PBEsol+DMFT at 600 K with a fixed double counting, paramagnetic run on Fe₄Co₃Ni (Im3̄m), double counting: fixed, bands: pbesol, kelvin: 600 finished: paramagnet's gap by DMFT = 0.0 eV, paramagnet's largest lasting local moment along one axis by DMFT = 2.31 μB, largest instantaneous local moment along one axis by DMFT = 2.62 μB